Computed values

crystal; space group; method; result
MgMoO4; P-1, no. 2; r2SCAN; "conventional cell volume 196.1 Å³; number of formula units Z 2"
Rb2FeAl3; P4/nmm; r2SCAN; unit cell volume (Z = 2) 419.3 Å³
MgYCu2; Fm-3m, no. 225; SCAN; unit cell volume (Z = 4) 287.1 Å³
Pd5Bi; Cmme, no. 67; r2SCAN; "volume of the unit cell 393.0 Å³; number of atoms in the cell 24"